Computed values

Task: estimate the r²SCAN+rVV10 result for Pt2HfSe5Te (P3m1, no. 156).
Answer: lattice constant a 3.758 Å, lattice constant c 17.19 Å, density 8.616 g/cm³, mean distance to the nearest neighbour 2.587 Å, shortest distance from Hf to its first shell of neighbours 2.648 Å and longest distance from Hf to its first shell of neighbours 2.866 Å

Task: estimate the DFT (r2SCAN) result for YPdIn intermetallic (P-62m, no. 189).
Answer: lattice constant a 7.698 Å, lattice constant c 3.815 Å, density 7.891 g/cm³ and mean distance to the nearest neighbour 2.874 Å
Experiment gives it a = 7.649, c = 3.819 Å (Fe2P type).

Task: estimate the DFT (r2SCAN) result for SrMgCu10 (Pmmm).
Answer: lattice constant a 4.054 Å, lattice constant b 4.989 Å and lattice constant c 8.648 Å

Q: What does DFT (r2SCAN) give for the barium yttrium oxide Ba3Y2O6 (I4/mmm, no. 139)?
A: The lattice constant a is 4.374 Å, the lattice constant c is 21.47 Å, the density is 5.546 g/cm³, the mean distance to the nearest neighbour is 2.293 Å and the shortest distance between two atoms is 2.120 Å.